DFT results

r2SCAN with HSE06 band edges gives a Li vacancy (VLi) in wurtz-stannite Li2CdSiS4 (optimal growth conditions for forming the defect) (remark: further charges may be stable) a defect formation energy at the valence band maximum (q = +1) of 0.54 eV, a defect formation energy at the valence band maximum (q = 0) of 1.20 eV and a defect formation energy at the valence band maximum (q = -1) of 2.28 eV.

r2SCAN with HSE06 band edges gives N on Se's site in BiRuSe (P21/c) (in the growth that favours it most) a defect formation energy at the valence band maximum (q = +3) of 3.26 eV, a defect formation energy at the valence band maximum (q = +2) of 3.06 eV, a defect formation energy at the valence band maximum (q = +1) of 2.98 eV, a defect formation energy at the valence band maximum (q = 0) of 3.56 eV and a defect formation energy at the valence band maximum (q = -1) of 4.21 eV.

r2SCAN+rVV10 with HSE06 band edges predicts that F vacancy in BaMgBiF (P4/nmm) (in the growth that favours it most) has a defect formation energy at the valence band maximum (q = +1) of -0.41 eV and a defect formation energy at the valence band maximum (q = 0) of 0.60 eV.

r2SCAN with HSE06 band edges gives a Sc-on-vanadium antisite (Sc_V) in zircon-type scandium orthovanadate (optimal growth conditions for forming the defect) a defect formation energy at the valence band maximum (q = +4) of 0.49 eV, a defect formation energy at the valence band maximum (q = +3) of 0.56 eV, a defect formation energy at the valence band maximum (q = +2) of 1.84 eV, a defect formation energy at the valence band maximum (q = +1) of 2.95 eV and a defect formation energy at the valence band maximum (q = -2) of 8.27 eV.

r2SCAN+rVV10 with HSE06 band edges predicts that a Te-on-Se antisite (TeSe) in Al2TeSe2 (No. 109) (optimal growth conditions for forming the defect) (remark: further charges may be stable) has a defect formation energy at the valence band maximum (q = +2) of 0.94 eV, a defect formation energy at the valence band maximum (q = +1) of 0.34 eV, a defect formation energy at the valence band maximum (q = 0) of 0.14 eV, a defect formation energy at the valence band maximum (q = -1) of 3.32 eV, a defect formation energy at the valence band maximum (q = -2) of 6.34 eV and a defect formation energy at the valence band maximum (q = -3) of 9.97 eV.

r2SCAN with HSE06 band edges predicts that O on N's site in LiBa2ReN4 (P21/m) (site 2e at 0.37 0.25 0.03, in the growth that favours it most) (remark: further charges may be stable) has a defect formation energy at the valence band maximum (q = +1) of -1.44 eV and a defect formation energy at the valence band maximum (q = -1) of 4.31 eV.

r2SCAN+rVV10 with HSE06 band edges gives O on Cl's site in TaI2Cl3 (P-1) (site 2i at 0.1 0.78 0.61, in equilibrium with the phases into which the crystal would decompose) a defect formation energy at the valence band maximum (q = +1) of 1.57 eV, a defect formation energy at the valence band maximum (q = 0) of 1.79 eV and a defect formation energy at the valence band maximum (q = -1) of 2.92 eV.

r2SCAN with HSE06 band edges predicts that interstitial H (H_i) in cubic KY3F10 (optimal growth conditions for forming the defect) has a defect formation energy at the valence band maximum (q = +1) of -3.85 eV, a defect formation energy at the valence band maximum (q = 0) of 2.94 eV and a defect formation energy at the valence band maximum (q = -1) of 7.82 eV.

r2SCAN+rVV10 with HSE06 band edges predicts that Ag vacancy in AgInTeS (Cc) (in the growth that favours it most) has a defect formation energy at the valence band maximum (q = 0) of 0.92 eV and a defect formation energy at the valence band maximum (q = -1) of 0.96 eV.

r2SCAN+rVV10 with HSE06 band edges gives F on the Se site (FSe) in B1 lead(II) selenide (optimal growth conditions for forming the defect) (remark: further charges may be stable) a defect formation energy at the valence band maximum (q = +1) of 0.27 eV and a defect formation energy at the valence band maximum (q = 0) of 0.99 eV.

r2SCAN with HSE06 band edges predicts that F on the O site (FO) in Sr(OH)2 (strontium dihydroxide) (No. 62) (growth environment most conducive to this defect, lattice site 4c (0.39, 0.25, 0.35)) has a defect formation energy at the valence band maximum (q = +1) of -2.27 eV and a defect formation energy at the valence band maximum (q = -1) of 5.93 eV.

r2SCAN with HSE06 band edges predicts that Cl on the O site (ClO) in calcite-type magnesium carbonate (optimal growth conditions for forming the defect) has a defect formation energy at the valence band maximum (q = +1) of 0.05 eV, a defect formation energy at the valence band maximum (q = 0) of 4.58 eV and a defect formation energy at the valence band maximum (q = -1) of 10.16 eV.

r2SCAN with HSE06 band edges predicts that C on the O site (CO) in Na3SbO3 (No. 217) (optimal growth conditions for forming the defect) has a defect formation energy at the valence band maximum (q = +2) of 1.39 eV, a defect formation energy at the valence band maximum (q = +1) of 2.27 eV, a defect formation energy at the valence band maximum (q = 0) of 4.36 eV and a defect formation energy at the valence band maximum (q = -1) of 7.39 eV.

r2SCAN with HSE06 band edges gives the N self-interstitial (N_i) in CuAu-ordered Ga0.5Al0.5N (No. 115) (optimal growth conditions for forming the defect) (remark: further charges may be stable) a defect formation energy at the valence band maximum (q = +3) of 3.18 eV, a defect formation energy at the valence band maximum (q = +2) of 3.16 eV, a defect formation energy at the valence band maximum (q = +1) of 3.71 eV, a defect formation energy at the valence band maximum (q = 0) of 5.77 eV and a defect formation energy at the valence band maximum (q = -1) of 8.92 eV.

r2SCAN with HSE06 band edges gives Cl on the O site (ClO) in Lu2WO6 (No. 19) (4a (0.18, 0.64, 0.82), allowed μi giving the lowest defect ΔHf) a defect formation energy at the valence band maximum (q = +1) of -2.12 eV and a defect formation energy at the valence band maximum (q = 0) of 1.79 eV.

r2SCAN+rVV10 with HSE06 band edges predicts that Pb on Bi's site in tetragonal BiOCl (P4/nmm) (in the growth that favours it most) has a defect formation energy at the valence band maximum (q = 0) of 1.13 eV and a defect formation energy at the valence band maximum (q = -1) of 2.06 eV.

r2SCAN with HSE06 band edges gives Mg on the Li site (MgLi) in LiScO2 (lithium scandium oxide) (No. 141) (optimal growth conditions for forming the defect) (remark: further charges may be stable) a defect formation energy at the valence band maximum (q = +1) of -4.33 eV and a defect formation energy at the valence band maximum (q = 0) of 0.94 eV.

r2SCAN+rVV10 with HSE06 band edges predicts that interstitial Li (Li_i) in GeO (germanium(II) oxide) (No. 29) (optimal growth conditions for forming the defect) (remark: further charges may be stable) has a defect formation energy at the valence band maximum (q = +1) of 0.76 eV.

r2SCAN with HSE06 band edges gives a F vacancy (VF) in orthorhombic perovskite potassium calcium trifluoride (growth environment most conducive to this defect, lattice site 4c (0.47, 0.25, 0.58)) a defect formation energy at the valence band maximum (q = +1) of -5.86 eV, a defect formation energy at the valence band maximum (q = 0) of 0.99 eV and a defect formation energy at the valence band maximum (q = -1) of 9.43 eV.

r2SCAN+rVV10 with HSE06 band edges gives K on the Ba site (KBa) in Ba2ZnSb2 (No. 72) (optimal growth conditions for forming the defect) a defect formation energy at the valence band maximum (q = 0) of 0.51 eV and a defect formation energy at the valence band maximum (q = -1) of 0.52 eV.

r2SCAN with HSE06 band edges predicts that a Mg-on-Si antisite (MgSi) in olivine-type Mg2SiS4 (No. 62) (optimal growth conditions for forming the defect) (remark: further charges may be stable) has a defect formation energy at the valence band maximum (q = +3) of 0.80 eV, a defect formation energy at the valence band maximum (q = +2) of 1.04 eV, a defect formation energy at the valence band maximum (q = +1) of 2.25 eV, a defect formation energy at the valence band maximum (q = 0) of 2.98 eV, a defect formation energy at the valence band maximum (q = -1) of 3.81 eV and a defect formation energy at the valence band maximum (q = -2) of 5.22 eV.

r2SCAN with HSE06 band edges gives Al on the Be site (AlBe) in ordered BeSe0.5S0.5 (No. 122) (optimal growth conditions for forming the defect) a defect formation energy at the valence band maximum (q = +1) of -1.61 eV and a defect formation energy at the valence band maximum (q = -1) of 5.63 eV.

r2SCAN with HSE06 band edges predicts that F on the Se site (FSe) in MgZnSeS (No. 160) (optimal growth conditions for forming the defect) has a defect formation energy at the valence band maximum (q = +1) of 0.28 eV and a defect formation energy at the valence band maximum (q = -1) of 4.92 eV.

r2SCAN with HSE06 band edges gives interstitial H (H_i) in MgHfN2 (No. 141) (optimal growth conditions for forming the defect) a defect formation energy at the valence band maximum (q = +1) of 0.05 eV and a defect formation energy at the valence band maximum (q = 0) of 1.83 eV.